Task: estimate the r2SCAN result for Al$_2$AsSb in R3m.
Answer: unit-cell volume (hexagonal axes) 313.4 Å³ and number of formula units Z 3

Task: estimate the r2SCAN result for CuBiO2 in C2/m.
Answer: unit-cell volume 275.0 Å³ and number of atoms in the cell 16

Q: What does r2SCAN give for MgRu$_{30}$Zn$_4$Si in P$\bar{1}$?
A: The unit-cell volume is 983.5 Å³ and the number of formula units Z is 2.

Q: What does r2SCAN give for GdPd2In in Fm-3m?
A: The unit-cell volume is 313.6 Å³, the number of atoms in the cell is 16 and the volume per atom is 19.60 Å³.